Calculated properties

Formula; Space group; Case; measured; Theory; Remark; Result
infinite-layer nickelate GdNiO2; -; under 12 GPa pressure; -; r2SCAN+SOC; -; "density of states within about 0.2 eV of the Fermi energy 0.135 states/eV per atom; maximum local spin moment 6.750 μB; maximum on-site orbital magnetic moment (absolute value) 0.056 μB"
TaNbCo2Si4; P-4m2, No. 115; same cell size and shape as TaNbCo2Al4; -; LAK; -; density of states within about 0.2 eV of the Fermi energy 0.713 states/eV per atom
TaW7; Immm, No. 71; -; -; DFT-PBEsol; -; "density of states within about 0.2 eV of the Fermi energy 0.371 states/eV per atom; G_Hill 150.5 GPa; Hill-averaged Young's modulus 388.3 GPa; ν_VRH 0.291; isotropic aggregate V_P 5.155 km s⁻¹; polycrystalline transverse sound velocity 2.801 km s⁻¹"
cobalt monoboride; Cmcm, No. 63; +3.38% shear, axes [010] and [100]; -; DFT-r2SCAN; -; "density of states within about 0.2 eV of the Fermi energy 0.322 states/eV per atom; average v_F 3.316 10⁵ m/s; strain energy 4.539 meV per atom; shear component of the stress tensor 5.681 GPa"
platinum; Fm-3m, No. 225; +3% axial strain in the [001] direction; unstrained Pt (Fm-3m): plasma energy = 6.6 eV (300 K, infrared Drude fit); SCAN; -; "density of states within about 0.2 eV of the Fermi energy 1.609 states/eV per atom; average v_F 4.666 10⁵ m/s; directionally averaged bare plasma frequency 9.248 eV; ω_p (basal plane) 9.271 eV; bare c-axis plasma frequency ω_p,c 9.201 eV; ρ_0λ averaged over transport directions 3.593 10⁻¹⁶ Ω m²"
Y3Cu2Al; P4/mmm; -; -; SCAN; -; density of states within about 0.2 eV of the Fermi energy 0.572 states/eV per atom
Ta2Ru3C2N3; P3m1, No. 156; -; -; AM05; -; density of states within about 0.2 eV of the Fermi energy 0.531 states/eV per atom
Ru3Ge; Fm-3m, No. 225; -; -; WC; -; "density of states within about 0.2 eV of the Fermi energy 1.389 states/eV per atom; average v_F 2.271 10⁵ m/s; spin polarization near the Fermi level 6.65 %; maximum local spin moment 0.912 μB"
NiCo2Pt; P4/mmm, No. 123; -; -; DFT-r2SCAN; -; "density of states within about 0.2 eV of the Fermi energy 0.708 states/eV per atom; average v_F 4.249 10⁵ m/s; spin polarization near the Fermi level -63.07 %; maximum local spin moment 2.088 μB"
ReWSe3Te; P3m1, No. 156; -; -; BEEF-vdW; -; density of states within about 0.2 eV of the Fermi energy 0.497 states/eV per atom
Pt4AuCu (110) surface; P4/mmm, No. 123; slab thickness = 7.8 Å; -; DFT (LDA); -; density of states within about 0.2 eV of the Fermi energy 1.245 states/eV per atom
CuAgHgSnSe2Te2; C2; +1.6% biaxial strain in the (010) plane; -; DFT (LDA); -; density of states within about 0.2 eV of the Fermi energy 0.105 states/eV per atom
ScSbSe; I4/mmm, No. 139; -; -; optB88-vdW; -; density of states within about 0.2 eV of the Fermi energy 0.106 states/eV per atom
AlCu3; Cmmm, No. 65; same cell size and shape as NiCu3; -; rSCAN; -; "density of states within about 0.2 eV of the Fermi energy 0.262 states/eV per atom; average v_F 9.266 10⁵ m/s"
ZnCu; P-6m2, No. 187; -; -; vdW-DF2; -; "density of states within about 0.2 eV of the Fermi energy 0.326 states/eV per atom; average v_F 11.32 10⁵ m/s; directionally averaged bare plasma frequency 9.141 eV; ω_p (basal plane) 9.119 eV; bare c-axis plasma frequency ω_p,c 9.184 eV; ρ_0λ averaged over transport directions 7.214 10⁻¹⁶ Ω m²"
RuRhP; F-43m, No. 216; -; -; optB88-vdW; -; "density of states within about 0.2 eV of the Fermi energy 1.007 states/eV per atom; average v_F 4.609 10⁵ m/s"
CuAl3; P4/nmm, No. 129; -; -; r2SCAN-L; -; density of states within about 0.2 eV of the Fermi energy 0.331 states/eV per atom
Zr3N2 (11-20) surface; R3m, No. 160; slab thickness = 6.4 Å; -; DFT (LDA); -; density of states within about 0.2 eV of the Fermi energy 0.889 states/eV per atom
HgBiSb; C2/m; -; -; optB88-vdW; -; density of states within about 0.2 eV of the Fermi energy 0.342 states/eV per atom
CaFe2Si2; I4/mmm, No. 139; +2% [100] uniaxial strain, lateral dimensions fixed; -; DFT-r2SCAN; -; "density of states within about 0.2 eV of the Fermi energy 0.505 states/eV per atom; spin polarization near the Fermi level 17.81 %; maximum local spin moment 2.348 μB; strain energy 2.466 meV per atom; uniaxial stress σ (positive in tension) 2.471 GPa"
Mg6Co2Ag; P-3m1, No. 164; -; -; SCAN+rVV10; -; "density of states within about 0.2 eV of the Fermi energy 0.358 states/eV per atom; spin polarization near the Fermi level -21.29 %; maximum local spin moment 1.765 μB"
SnReS4; C2/m, No. 12; under 4 GPa pressure; -; r2SCAN+rVV10; -; "density of states within about 0.2 eV of the Fermi energy 0.465 states/eV per atom; spin polarization near the Fermi level 12.42 %"
IrPd7; Fm-3m, No. 225; -; -; DFT-PBEsol; doubtful; density of states within about 0.2 eV of the Fermi energy 1.706 states/eV per atom
ZnGa3; P4/mmm, No. 123; +1.5% axial strain in the [110] direction; -; rMGGAC; doubtful: the run may have ended in a false, metastable or unconverged electronic or spin state; "density of states within about 0.2 eV of the Fermi energy 0.371 states/eV per atom; average v_F 12.66 10⁵ m/s"